DFT results

DFT (LDA) predicts that Bi1 Ca4 N2 Sb1 Zn2 (P4/mmm) (0% unlike-species pairs, P4/mmm ordering) has a density of states within about 0.4 eV of the Fermi level of 0.126 states/eV per atom.

r2SCAN+U ΔSCF, scaled to measurement predicts that calcium monoaluminate (P4122) has an estimated energy of Ce³⁺'s lowest 4f-5d absorption of 2.44 eV.

DFT-PBEsol gives Al1 Ga1 In2 P1 Sb3 (Cm) a transverse speed of sound in a polycrystal of 2.288 km/s and an elastic Debye temperature of 246.3 K.

mBEEF predicts that a neutral missing O atom (next to 2 Al) in Al1 Ca2 O4 (I4/mmm) (35-atom supercell, elemental reference states) (remark: doubtful: it includes the strain energy of another functional's geometry) has a defect formation energy of -0.48 eV.

r2SCAN+U gives Cu1 In1 O6 Tc2 (R3) an energy of formation of -1.51 eV per atom.

DFT-r2SCAN gives O9 Sb2 Te2 (P21/c) a calculated band gap of 3.25 eV.

DD-RSH-CAM gives interstitial S in Mg4Te3S (Pmn21) a transition level above valence band (+1/0) of 0.85 eV, a transition level below conduction band (+1/0) of 3.18 eV, a transition level above valence band (0/-2) of 2.52 eV and a transition level below conduction band (0/-2) of 1.51 eV.

DFT (LDA) predicts that Ba1 Br2 Sr1 (R-3m) has an energy of formation of -1.72 eV per atom.

DFT-r2SCAN predicts that Sn1 Ta2 Zr1 (Cmcm) has a mean interband ε2 from 800 to 2500 nm of 32.

r2SCAN+U gives Mg2 O4 V1 (I41/amd) an other spins edge below the valence band top of 2.66 eV and an other spins edge above the conduction band bottom of 0.88 eV.

DFT-r2SCAN predicts that La2Cu3Ga5 (Ibam) has a plasma frequency of 4.29 eV, a rms Fermi velocity of 5.62 ×10⁵ m/s, a resistivity times mean free path of 16.1 ×10⁻¹⁶ Ω m², a lowest plasma frequency of 4.08 eV, a highest plasma frequency of 4.45 eV and a resistivity times mean free path along best axis of 15.3 ×10⁻¹⁶ Ω m².

r2SCAN+rVV10 gives Al1 Cu2 Fe1 Te4(100) surface (P-4m2) a surface energy of 0.48 J/m².

DFT-r2SCAN gives the 189Os Mössbauer resonance in C6 Cs2 N6 Os1 Zn1 (Fm-3m) an isomer shift against a source of ¹⁸⁹Ir (Os) of 0.09 mm/s and a quadrupole coupling (Os) of 0.00 mm/s.

HSE06 + SOC gives Ca1 Mg1 Sn1 (Pnma) a undoped conductivity over relaxation time (a, 300 K) of 7.8 ×10¹⁸ per Ω m s, a undoped conductivity over relaxation time (a, 600 K) of 9.7 ×10¹⁸ per Ω m s, a undoped conductivity over relaxation time (a, 900 K) of 12 ×10¹⁸ per Ω m s, a undoped conductivity over relaxation time (b, 300 K) of 4.7 ×10¹⁸ per Ω m s, a undoped conductivity over relaxation time (b, 600 K) of 7.5 ×10¹⁸ per Ω m s and a undoped conductivity over relaxation time (b, 900 K) of 12 ×10¹⁸ per Ω m s.

r2SCAN with HSE06 band edges predicts that Fe incorporated on the Ga sublattice in Ga3 In1 O6 (P-1) (2i position, fractional coordinates 0.42, 0.69, 0.82) has an emission width at 300 K (electron capture at charge +1) of 0.67 eV.

DFT-r2SCAN gives Au2 Ca2 Cu1 (Immm) a states at the Fermi level per eV per atom of its element (Ca 3d) of 0.39, a states at the Fermi level per eV per atom of its element (Cu 3d) of 0.067 and a states at the Fermi level per eV per atom of its element (Au 5d) of 0.052.